First-principles data

compound; space group; functional; remark; magnetic moment [μB per atom]
orthorhombic Ba₂BeP₂; No. 72; r2SCAN+rVV10; -; 0.00
monoclinic Li₄Mn₃GaO₈; No. 5; PBE+U; -; 0.25
tetragonal CuInSi₂As₄; No. 82; r2SCAN+rVV10; -; 0.00
RbNbS2; P63/mmc; r2SCAN; -; 0.00
PtSnTe; Pca21; r2SCAN; -; 0.00
orthorhombic V₂MoO₆F₄; No. 36; r2SCAN+rVV10; -; 0.00
monoclinic K₃TaO₄; No. 12; r2SCAN+rVV10; -; 0.00
cubic LiAgGa₂; No. 225; r2SCAN; -; 0.00
orthorhombic Cs₂CdTeI₂; No. 44; r2SCAN+rVV10; -; 0.00
orthorhombic BiSeCl (bismuth selenochloride); No. 62; r2SCAN+rVV10; -; 0.00
triclinic Zn₂Fe₂S₅; No. 1; r2SCAN; -; 0.00
monoclinic BaWON₂; No. 7; r2SCAN; -; 0.00
hexagonal Ba₃Hf₂SnO₉; No. 194; r2SCAN; -; 0.00
trigonal Cs₂HfI₆ (cesium hafnium iodide); No. 164; r2SCAN+rVV10; -; 0.00
monoclinic SrSeCl; No. 12; vdW-DF-cx; -; 0.00
tetragonal La₂PdPtGe₅As; No. 99; r2SCAN; -; 0.00
CsAg2F5; Cmmm; r2SCAN; -; 0.00
Ac4BiO4Br; C2/m; r2SCANh; -; 0.00
cubic Cs₂CrCl₆; No. 225; r2SCAN+U; the magnetic order is undecided; 0.22
alpha-ditungsten carbide; No. 164; r2SCAN; -; 0.00
spinel cobalt(II,III) oxide; -; r2SCAN+U; -; 0.00
tetragonal ThSnAs; No. 129; r2SCAN; -; 0.00
orthorhombic CuCo₄GaSe₆; No. 21; r2SCAN; -; 0.00
La2In3Sn3; Pmmm; r2SCAN; -; 0.00
tetragonal InSe (indium monoselenide); No. 140; r2SCAN; -; 0.00
beta-vanadyl phosphate; -; HSE06; -; 0.00
cubic HoNiSb; No. 216; r2SCAN; 4f moments left out; 0.00
NaFe2O4; I-4; r2SCAN+U; -; 0.14
monoclinic Mn₂Cl₅; No. 15; r2SCAN; -; 0.00
Na3TeF; P63/mmc; r2SCAN; -; 0.00
NaMgSb; F-43m; r2SCAN; -; 0.00
rhombohedral LiCu₃Se₃; No. 166; r2SCAN+rVV10; -; 0.00